Simulation summary

Formula & Space group & Theory & Remark & RPA energy of formation ΔEf [eV/atom] \\
\hline
ilmenite cadmium metastannate & R-3 & the RPA on formation and cohesion (on r2SCAN's orbitals) & from white Sn & -1.70 \\
vanadium digermanide & P6222 & the RPA on formation and cohesion (on r2SCAN's orbitals) & - & -0.17 \\
Co3InSn2 & P6/mmm & the RPA on formation and cohesion (on r2SCAN's orbitals) & from ferromagnetic hcp Co, fcc In and white Sn & -0.02 \\
La3AlO6 & Cmc21 & the RPA on formation and cohesion (on r2SCAN's orbitals) & - & -3.58 \\